BaCuMg2S4 (space group Cmcm) by r2SCAN => resistivity times mean free path along worst axis 134 ×10⁻¹⁶ Ω m²